Calculated properties

r²SCAN predicts that monoclinic La2MoO6 (space group C2/c, no. 15) has a bulk modulus B of 97 GPa.
GGA-PBEsol predicts that orthorhombic La3LuS4F4 (space group Imm2, no. 44) has an average high-frequency dielectric constant of 5.930 and a polarization-averaged long-wavelength refractive index of 2.435.
r2SCAN+U+rVV10 gives monoclinic Cu2Br3Cl (space group C2/m, no. 12) a ΔH_f of -0.52 eV per atom.
r2SCAN and HSE06 predicts that hexagonal La3FeAlS7 (space group P63, no. 173) has an ion-clamped dielectric constant of 6.14, a phonon contribution to the static permittivity of 11.6, a refractive index (RI) of 2.48, an optical birefringence of 0.003, a reflectance R (hν < E_g) of 0.181 and an electronic polarizability volume of 41.3 Å³ per formula unit.
r2SCAN-L gives orthorhombic Ag8SiS6 (space group Pna21, no. 33) (remark: it relaxed far from the starting structure) a ΔH_f of -0.28 eV per atom.
HISS predicts that trigonal SnSeTe (space group P-3m1, no. 164) (-3% biaxial strain in the (0001) plane) has a mean density of states in a window of roughly ±0.2 eV centred on E_F of 0.237 states/eV per atom.
r2SCAN + spin-orbit coupling predicts that tetragonal MgBeSn2P4 (space group I-4, no. 82) has an intrinsic Seebeck coefficient along the a axis at 900 K of -207 uV/K and an undoped c-axis Seebeck coefficient at 900 K of 359 uV/K.
r²SCAN gives cubic TaMnCoAl (space group F-43m, no. 216) a single-crystal elastic constant C11 of 418 GPa, a single-crystal elastic constant C12 of 133 GPa and a single-crystal elastic constant C44 of 148 GPa.
a dielectric-dependent hybrid + spin-orbit coupling predicts that the CaSnO3/SrSnO3 heterojunction, coherently strained to (001)-oriented NdScO3 (remark: this method failed a lab check: barrier for electrons) has a CBO (second layer − the first layer) of -0.236 eV.
r²SCAN predicts that HfOsAs (space group P-62m) has an absorption cross section per particle volume (C_abs/V) for a small sphere immersed in water, 400 to 700 nm of 10 μm²/μm³ and an absorption cross section per particle volume (C_abs/V) for a small sphere immersed in water, 700 to 1350 nm of 5.0 μm²/μm³.
r²SCAN predicts that rhombohedral CaGe3 (space group R-3m, no. 166) has a reflectance at 450 nm of 67 %, a reflectance at 550 nm of 70 %, a reflectance at 633 nm of 73 % and a reflectance at 650 nm of 73 %.
rVV10 predicts that monoclinic Ge2SSe3 (space group Cm, no. 8) (-3.6% biaxial strain in the (001) plane) has a lowest optical phonon frequency at Γ (imaginary shown as negative) of 62.47 1/cm.